Simulation summary

Within LDA, vacancy-ordered double perovskite Cs2TeBr6 (space group Fm-3m) (+1.5% uniaxial strain along [001]) is found to have a theoretical lowest direct bandgap of 2.291 eV.